Calculations on Fe3H10NO14S2 (#5) with r2SCAN+U+rVV10 yield an E above hull of 2 meV per atom and a calculated density of 2.99 g/cm^3. When Fe3H10NO14S2 (ammoniojarosite, R-3m) is measured, the density is 2.94 g/cm³. Calculations on Rh4SnZn3 (#123) with DFT (r2SCAN) yield an optical dielectric constant (real part, 633 nm) of 1.2 and an imaginary relative permittivity (2nk) at 633 nm of 18. Calculations on La4Mg3Ni2 (#10) with DFT (r2SCAN) yield a wavelength of the reflectance dip of 400 nm and a reflectance at the dip of 47 %. With DFT (r2SCAN), we obtain for Am3O16SrV4 (#115) a Fermi-level DOS including spin-orbit effects of 0.47 per eV per atom. With the RPA on formation and cohesion (on r2SCAN's orbitals), we obtain for CO2Sc3 (#71) a RPA cohesive energy of 6.49 eV atom⁻¹ and an E_f (RPA) of -2.52 eV atom⁻¹. With DFT (r2SCAN), we obtain for Mg5P4Sr (#164) a mean atomic volume of 21.3 Å³/atom. With DFT (r2SCAN), we obtain for Ag2Mg4Y (#136) a heat of formation of -0.17 eV atom⁻¹. With r2SCAN+rVV10 shifted to the HSE06 gap, we obtain for C8H24FeN2Se10Sn4 (#82) an ordinary refractive index at 589 nm of 2.54 and an index of refraction for c-polarized light (589 nm) of 2.43.